Computed values

Within HSE06 + SOC, holes in Ba2ZrTiO6 [Fm-3m] is found to have a thermoelectric power at room temperature and a carrier density of 1e+18 cm⁻³ of 736 μV K⁻¹, a thermoelectric power at room temperature and a carrier density of 1e+19 cm⁻³ of 538 μV K⁻¹, a thermoelectric power at room temperature and a carrier density of 1e+20 cm⁻³ of 342 μV K⁻¹ and a thermoelectric power at room temperature and a carrier density of 1e+21 cm⁻³ of 158 μV K⁻¹.
Within r2SCAN + SOC, holes in C₁₆H₂₄AgKN₄O₁₂ [I4/m] (remark: The holes are so heavy that they may hop rather than move in bands, which the calculation assumes) is found to have a thermoelectric power at room temperature and a carrier density of 1e+18 cm⁻³ of 682 μV K⁻¹, a thermoelectric power at room temperature and a carrier density of 1e+19 cm⁻³ of 483 μV K⁻¹, a thermoelectric power at room temperature and a carrier density of 1e+20 cm⁻³ of 284 μV K⁻¹ and a thermoelectric power at room temperature and a carrier density of 1e+21 cm⁻³ of 77 μV K⁻¹.
Within HSE06 + SOC, holes in ordered Ag₂Te₀.₇₅Se₀.₂₅ [P1] is found to have a thermoelectric power at room temperature and a carrier density of 1e+18 cm⁻³ of 544 μV K⁻¹, a thermoelectric power at room temperature and a carrier density of 1e+19 cm⁻³ of 347 μV K⁻¹, a thermoelectric power at room temperature and a carrier density of 1e+20 cm⁻³ of 161 μV K⁻¹ and a thermoelectric power at room temperature and a carrier density of 1e+21 cm⁻³ of 31 μV K⁻¹.
Within HSE06 + SOC, n-type conduction in gamma-Y₂Si₂O₇ [P2₁/c] is found to have a thermoelectric power at room temperature and a carrier density of 1e+18 cm⁻³ of -410 μV K⁻¹, a thermoelectric power at room temperature and a carrier density of 1e+19 cm⁻³ of -218 μV K⁻¹ and a thermoelectric power at room temperature and a carrier density of 1e+20 cm⁻³ of -70 μV K⁻¹.
Within HSE06 + SOC, n-type conduction in RbAlF₄ [P4/mmm] is found to have a thermoelectric power at room temperature and a carrier density of 1e+18 cm⁻³ of -404 μV K⁻¹, a thermoelectric power at room temperature and a carrier density of 1e+19 cm⁻³ of -213 μV K⁻¹ and a thermoelectric power at room temperature and a carrier density of 1e+20 cm⁻³ of -69 μV K⁻¹.
Within HSE06 + SOC, holes in CaO₂ [C2/c] is found to have a thermoelectric power at room temperature and a carrier density of 1e+18 cm⁻³ of 556 μV K⁻¹, a thermoelectric power at room temperature and a carrier density of 1e+19 cm⁻³ of 359 μV K⁻¹, a thermoelectric power at room temperature and a carrier density of 1e+20 cm⁻³ of 173 μV K⁻¹ and a thermoelectric power at room temperature and a carrier density of 1e+21 cm⁻³ of 52 μV K⁻¹.
Holes in BaTi₆O₁₃ [P-1] was studied in HSE06 + SOC, where its thermoelectric power at room temperature and a carrier density of 1e+18 cm⁻³ equals 635 μV K⁻¹, its thermoelectric power at room temperature and a carrier density of 1e+19 cm⁻³ equals 438 μV K⁻¹, its thermoelectric power at room temperature and a carrier density of 1e+20 cm⁻³ equals 246 μV K⁻¹ and its thermoelectric power at room temperature and a carrier density of 1e+21 cm⁻³ equals 95 μV K⁻¹.
Within r2SCAN + SOC, n-type conduction in Li₂Ga₂GeS₆ [Fdd2] is found to have a thermoelectric power at room temperature and a carrier density of 1e+18 cm⁻³ of -603 μV K⁻¹, a thermoelectric power at room temperature and a carrier density of 1e+19 cm⁻³ of -406 μV K⁻¹, a thermoelectric power at room temperature and a carrier density of 1e+20 cm⁻³ of -217 μV K⁻¹ and a thermoelectric power at room temperature and a carrier density of 1e+21 cm⁻³ of -56 μV K⁻¹.
Electrons in Ba3In2O5F2 [I4/mmm] was studied in r2SCAN + SOC, where its thermoelectric power at room temperature and a carrier density of 1e+18 cm⁻³ equals -381 μV K⁻¹, its thermoelectric power at room temperature and a carrier density of 1e+19 cm⁻³ equals -194 μV K⁻¹ and its thermoelectric power at room temperature and a carrier density of 1e+20 cm⁻³ equals -63 μV K⁻¹.
Within HSE06 + SOC, n-type conduction in quartz (SiO₂) [P3₂21] is found to have a thermoelectric power at room temperature and a carrier density of 1e+18 cm⁻³ of -403 μV K⁻¹, a thermoelectric power at room temperature and a carrier density of 1e+19 cm⁻³ of -212 μV K⁻¹ and a thermoelectric power at room temperature and a carrier density of 1e+20 cm⁻³ of -68 μV K⁻¹.
N-type conduction in pyrite-type PtP₂ was studied in r2SCAN + SOC (remark: The undoped crystal's own electrons and holes change the coefficient by 10 μV/K or more up to 10¹⁸ per cm³ at 900 K, and the second set's often at heavier doping and lower temperature too. Those values hang on the gap, and on giving electrons and holes the same relaxation time. r2SCAN usually makes a gap too narrow. HSE06 gives these bands a gap of 1.69 eV), where its thermoelectric power at room temperature and a carrier density of 1e+18 cm⁻³ equals -475 μV K⁻¹, its thermoelectric power at room temperature and a carrier density of 1e+19 cm⁻³ equals -288 μV K⁻¹, its thermoelectric power at room temperature and a carrier density of 1e+20 cm⁻³ equals -162 μV K⁻¹ and its thermoelectric power at room temperature and a carrier density of 1e+21 cm⁻³ equals -98 μV K⁻¹.
Within HSE06 + SOC, holes in stannite Cu₂CdGeS₄ is found to have a thermoelectric power at room temperature and a carrier density of 1e+18 cm⁻³ of 595 μV K⁻¹, a thermoelectric power at room temperature and a carrier density of 1e+19 cm⁻³ of 399 μV K⁻¹, a thermoelectric power at room temperature and a carrier density of 1e+20 cm⁻³ of 212 μV K⁻¹ and a thermoelectric power at room temperature and a carrier density of 1e+21 cm⁻³ of 66 μV K⁻¹.
Within r2SCAN + SOC, n-type conduction in tugtupite (Na₄BeAlSi₄O₁₂Cl) is found to have a thermoelectric power at room temperature and a carrier density of 1e+18 cm⁻³ of -407 μV K⁻¹, a thermoelectric power at room temperature and a carrier density of 1e+19 cm⁻³ of -216 μV K⁻¹ and a thermoelectric power at room temperature and a carrier density of 1e+20 cm⁻³ of -70 μV K⁻¹.
Electrons in Sc2Pt3Si2 [Pbam] was studied in r2SCAN + SOC (remark: The undoped crystal's own electrons and holes change the coefficient by 10 μV/K or more up to 10²¹ per cm³ at 300 K, up to 10²¹ at 600 K and up to 10²¹ at 900 K, and the second set's often at heavier doping and lower temperature too. Those values, of which some even have their sign reversed, hang on the overlap, and on giving electrons and holes the same relaxation time. HSE06 gives these bands no gap), where its thermoelectric power at room temperature and a carrier density of 1e+18 cm⁻³ equals 10 μV K⁻¹, its thermoelectric power at room temperature and a carrier density of 1e+19 cm⁻³ equals 10 μV K⁻¹, its thermoelectric power at room temperature and a carrier density of 1e+20 cm⁻³ equals 10 μV K⁻¹ and its thermoelectric power at room temperature and a carrier density of 1e+21 cm⁻³ equals 2 μV K⁻¹.
Holes in CaZn₂As₂ [P-3m1] was studied in r2SCAN + SOC (remark: The undoped crystal's own electrons and holes change the coefficient by 10 μV/K or more up to 10¹⁸ per cm³ at 900 K, and the second set's often at heavier doping and lower temperature too. Those values hang on the gap, and on giving electrons and holes the same relaxation time. r2SCAN usually makes a gap too narrow. HSE06 gives these bands a gap of 1.18 eV), where its thermoelectric power at room temperature and a carrier density of 1e+18 cm⁻³ equals 370 μV K⁻¹, its thermoelectric power at room temperature and a carrier density of 1e+19 cm⁻³ equals 200 μV K⁻¹, its thermoelectric power at room temperature and a carrier density of 1e+20 cm⁻³ equals 78 μV K⁻¹ and its thermoelectric power at room temperature and a carrier density of 1e+21 cm⁻³ equals 30 μV K⁻¹.
Within HSE06 + SOC, n-type conduction in ordered Hg₀.₂₅Cd₀.₇₅Te [P-4m2] is found to have a thermoelectric power at room temperature and a carrier density of 1e+18 cm⁻³ of -172 μV K⁻¹ and a thermoelectric power at room temperature and a carrier density of 1e+19 cm⁻³ of -54 μV K⁻¹.